Simulation summary

KTi3Sn2Sb3 [P6/mmm] | r²SCAN+rVV10 | unit cell volume: 461.2 Å³ | number of formula units Z: 2 | volume per atom: 25.62 Å³